We ran DFT-r2SCAN on Ba3SrCa2Mo2O12 [P-4m2] (remark: has imaginary modes) and found that its min. phonon freq. (imag. as negative) is -120 1/cm and its ω_max is 823 1/cm.